DFT results

r2SCAN predicts that Cs2NbSBr5 (I4mm, #107) has a volume of the conventional unit cell of 634.1 Å³ and a number of formula units Z of 2.

PBEsol predicts that NbN (P6_3mc, #186) has a unit cell volume of 51.44 Å³ and a number of formula units Z of 2.

PET-OMat-S (machine-learned potential) predicts that ScInAlN3 (P3m1) has a volume of the unit cell (6 atoms) of 65.98 Å³.

MACE-MPA-0 (machine-learned potential) predicts that Pd5Zn3 (Cmmm, #65) has a volume of the unit cell of 237.3 Å³ and a number of atoms in the cell of 16.